Computed values

According to r2SCAN + SOC, conduction electrons in zinc beryllium selenide (ZnBe2Se3) (Cc) has a (S²σ/τ)_max at T = 300 K of 7.9 ×10¹⁰ W/(m K² s), a (S²σ/τ)_max at T = 600 K of 24 ×10¹⁰ W/(m K² s) and a (S²σ/τ)_max at T = 900 K of 44 ×10¹⁰ W/(m K² s). According to r2SCAN, nickel silicide (NiSi) (Pmmn) (600 K) has a size of cubic forces relative to harmonic forces in per cent for classical thermal motion of 24, a percentage contribution of four-phonon processes to the scattering of heat-carrying phonons of 14 and a Wigner coherence term as a percentage of total κL of 2. According to MACE-MPA-0 (machine-learned potential), C16 Zr2Ni (I4/mcm) (remark: without LO-TO splitting) has a maximum zone-center phonon frequency (no LO-TO splitting) of 174 cm^-1. According to r2SCAN shifted to the HSE06 gap, K2Pd(SCN)4 (P2_1/c) has a threshold energy for direct absorption of 1 per micrometer of 2.96 eV, a computed absorption onset energy minus bandgap of 0.09 eV, a threshold energy for direct absorption of 10 per micrometer of 3.62 eV, a linear absorption coefficient (direct transitions, 589 nm) of 0.00 per μm and an ideal solar cell efficiency for a 0.5 μm thick absorber with direct absorption only of 4.4 %. At the r2SCAN level, Y2Rh3Ga (R-3m) shows an electric field gradient Vzz at Y of 2.99 ×10²¹ V/m², a ηQ(Y) of 0.00, an electric field gradient Vzz at Rh of 11.5 ×10²¹ V/m², a ηQ(Rh) of 0.89, an electric field gradient Vzz at Ga of -8.33 ×10²¹ V/m² and a ηQ(Ga) of 0.00. According to r2SCAN, Ca3RhZn3 (C2/m) has a width of the hyperbolic region of 0.00 eV and an avg. Im ε_inter for λ from 800 to 2500 nm of 33. According to r2SCAN+D3(BJ), Pt5Ga (P-62m) has a near-Fermi-level density of states (DOS, window half-width ≈ 0.2 eV) of 0.952 states/eV per atom. At the r2SCAN+U level, CeB4O6(OH)2Cl (Cc) shows a magnetic moment per atom of 0.06 μ_B/atom. At the r2SCAN+rVV10 with HSE06 band edges level, a Zr-on-Bi substitution in bismuth indium tin selenide (Bi3InSn2Se8) (C2/m) (under growth conditions most conducive to the defect, on the 2a site at (0, 0, 0)) shows a midgap formation energy of 0.27 eV. According to r2SCAN, manganese titanium nitride (Mn3TiN3) (P4/mmm) (remark: the magnetic order is undecided) has a magnetic moment per atom of 0.00 μ_B/atom. According to HSE06, RaCmF5 (C2/c) has a computed VBM–CBM gap of 6.92 eV. At the r2SCAN+U level, cerium neptunium oxide (Ce2NpO6) (P-3m1) shows a computed VBM–CBM gap of 0.91 eV.